DFT results

r2SCAN run on K3NS2O6·H2O (P-1) finished: formation energy = -1.56 eV per atom
r2SCAN run on VZnGa2 (I-4m2) finished: formation energy = -0.15 eV per atom
r2SCAN+rVV10 run on Sc3Hf2TaPt6 (Cmmm) finished: formation energy = -1.04 eV per atom
r2SCAN run on Ga3O3N (R-3m) finished: formation energy = -1.63 eV per atom